TiRuAl2 (space group P-6m2); r²SCAN; entropy S at T = 298.15 K 101.00 J/(mol K)
B5N4Sb (space group I-4); r²SCAN; entropy S at T = 298.15 K 81.79 J/(mol K)
rocksaline MgMoN₂, at 3 GPa; PET-OMAD-S (machine-learned potential); entropy S at T = 298.15 K 47.36 J/(mol K)
AlB2-type NbB₂; PET-OMAD-S (machine-learned potential); entropy S at T = 298.15 K 40.65 J/(mol K); vs measured: standard entropy = 37.7 J/(mol K) (298 K)
PdCoO₂ delafossite; PBEsol; entropy S at T = 298.15 K 65.32 J/(mol K)
α-quartz SiO2 (space group P3221); PET-OMAD-S (machine-learned potential); entropy S at T = 298.15 K 44.46 J/(mol K); vs measured: standard entropy = 41.84 J/(mol K) (alpha, 298 K)
ZrAl2Ge (space group I4/mmm); r²SCAN; entropy S at T = 298.15 K 113.56 J/(mol K)
anti-Ruddlesden–Popper Ca₄As₂O; r²SCAN; entropy S at T = 298.15 K 224.98 J/(mol K)